With DFT (r2SCAN), we obtain for CdP2 (cadmium diphosphide) (I4_122) a 50 K vibrational entropy of 12.3 J/(mol K), a 100 K vibrational entropy of 32.1 J/(mol K), a 200 K vibrational entropy of 65.4 J/(mol K), a 298 K vibrational entropy of 90.0 J/(mol K), a 600 K vibrational entropy of 138.9 J/(mol K) and a 1000 K vibrational entropy of 176.4 J/(mol K).